According to r²SCAN+rVV10 and r²SCAN, cubic Ag3TaS4 in P-43m has a Fröhlich polaron constant α of conduction electrons of 0.221, an electron polaron binding energy of 8.7 meV, an electron-polaron mass m_pol of 0.57 m_0, a valence-band Fröhlich constant of 0.277, a polaron binding energy for holes of 11 meV and a m_pol (holes) of 0.85 m_0.

According to DFT (r2SCAN), tetragonal SiS2 in I-42d has a first-order pressure coefficient of the electronic gap of -162 meV/GPa, a calculated bandgap volume deformation potential α_V of 4.62 eV and a B of 28.6 GPa.

At the r²SCAN+U level, Bi2FeInO6 in R3 shows a hole effective mass in the ab plane of 2.8 m_0 and a hole effective mass along the c axis of 6.7 m_0.

At the DFT (LDA) level, monoclinic MnBPb in P21/m (magnetic ordering: 90° spiral) shows a density of states within about 0.4 eV of the Fermi energy of 0.854 states/eV per atom, a maximum spin magnetic moment on a single atom of 1.839 μB and an energy difference ΔE with respect to the FM-initialised solution of 67.97 meV per Mn atom.

At the r²SCAN+D3(BJ) level, hexagonal CsBrF2 in P63/mmc shows a volume of 30 Å3/atom.

At the r²SCAN+U level, monoclinic Sr2CrRuO6 in C2/m shows a first-order pressure coefficient of the electronic gap of -13.5 meV/GPa, a calculated bandgap volume deformation potential α_V of 2.43 eV, a calculated derivative of the smallest direct gap with respect to ln V of 1.00 eV, a d ln M/d ln V of 0.50 and a B of 179 GPa.

According to DFT (r2SCAN), In15SnO24 in C2 has a minimum Sn–O interatomic distance of 2.07 angstrom and a minimum In–O interatomic distance of 2.13 angstrom.

According to hybrid DFT (HSE06), tetragonal PtCrTiO6 in P42nm has a calculated minimum direct band gap of 1.28 eV.

According to r²SCAN+rVV10 with HSE06 band edges, interstitial copper (Cu_i) in monoclinic CuAsO4 in C2/m (in equilibrium with the host's decomposition products) (remark: further charges may be stable) has a formation energy (E_F = E_g/2) of 0.00 eV.

According to r²SCAN+rVV10, triclinic C20H10CoN12 in P-1 has a B/G ratio of 2.22, a speed of longitudinal sound waves of 3.86 km/s, a transverse wave speed c_T of 2.05 km/s, a mean acoustic wave velocity of 2.29 km/s, a Debye temperature of 303 K and a minimum lattice thermal conductivity of 0.87 W/(m K).

At the HISS level, TaRuFeTl in F-43m shows a Voigt–Reuss–Hill shear modulus of 123.4 GPa, a Hill Young's modulus E_H of 314.7 GPa, a C11 of 360.9 GPa, a C12 of 169.6 GPa, a C44 of 146.2 GPa and a VRH Poisson's ratio of 0.275.

At the optB88-vdW level, cubic InScCu4 in F-43m shows a formation energy of -0.3 eV/atom.

At the DFT (r2SCAN) level, rhombohedral In5AsSb4 in R3m ((0001) plane strained biaxially by +1.5%) shows a volume of 35 Å3/atom.

At the DFT (r2SCAN) level, rhombohedral Ti2FeNiSb2 in R3m shows a Sb 5s orbital occupancy per atom of 1.5, a centroid of the occupied Sb 5s PDOS (E_VBM = 0) of -10.10 eV, a Sb 5p orbital occupancy per atom of 3.8 and a centroid of the occupied Sb 5p PDOS (E_VBM = 0) of -3.59 eV.

According to DFT (LDA), cubic TiAgCu4 in F-43m has a formation energy of -0.1 eV/atom.

According to DFT (r2SCAN), CaMg6ZnO8 in P4/mmm has a Ca root mean square displacement (1D RMSD) at 298 K of 0.057 angstrom, a Mg root mean square displacement (1D RMSD) at 298 K of 0.069 angstrom, a Zn root mean square displacement (1D RMSD) at 298 K of 0.073 angstrom and an O root mean square displacement (1D RMSD) at 298 K of 0.071 angstrom.

At the r²SCAN+rVV10 shifted to the HSE06 gap level, trigonal TlMgNpBr6 in P-31c shows a RI (long-wavelength limit) of 1.82, an optical dielectric constant of 3.32, a n at 589 nm of 1.86, a long-wavelength Δn of 0.034, a Δn(589 nm) of 0.038 and an Abbe coefficient of 33.

At the DFT (r2SCAN) level, La2Sc2Ge2H in I4/mmm shows an ε″ (interband, 3 eV) of 11 and an ε″ (interband, 5 eV) of 8.6.

At the hybrid DFT (HSE06) level, cubic YNi4In in F-43m shows a density of states within about 0.2 eV of the Fermi energy of 0.494 states/eV per atom.

According to DFT (r2SCAN), monoclinic Ag3OsBr2F6 in C2/m has a magnetic moment per atom of 0.0 Bohr magnetons per atom.

According to r²SCAN shifted to the HSE06 gap, layered LiRhO2 in R-3m has a direct absorption onset at α = 1 μm⁻¹ of 3.39 eV, a calculated absorption edge offset above E_g of 0.03 eV, a direct absorption onset at α = 10 μm⁻¹ of 3.57 eV, a direct absorption coefficient at 589 nm of 0.00 per μm and an ideal solar cell efficiency η (thickness L = 0.5 μm, direct absorption) of 1.7 %.

According to r²SCAN shifted to the HSE06 gap, orthorhombic RbKCdPb in Ama2 has a calculated absorption edge offset above E_g of 0.27 eV, a direct absorption onset at α = 10 μm⁻¹ of 1.40 eV, a direct absorption coefficient at 589 nm of 79 per μm and an ideal solar cell efficiency η (thickness L = 0.5 μm, direct absorption) of 6.3 %.

At the DFT (LDA) level, monoclinic Cu2GaS3 in Cm shows a density of states within about 0.4 eV of the Fermi energy of 0.496 states/eV per atom.

At the PET-MAD-S 1.6 (machine-learned potential) level, orthorhombic Al3P2As in Imm2 shows a Voigt–Reuss–Hill shear modulus of 45.04 GPa, a Hill Young's modulus E_H of 112.6 GPa, a VRH Poisson's ratio of 0.250, an empirically predicted hardness H_V of 6.801 GPa, a longitudinal wave speed c_L in a polycrystal of 6.907 km/s and a polycrystalline shear wave velocity of 3.988 km/s.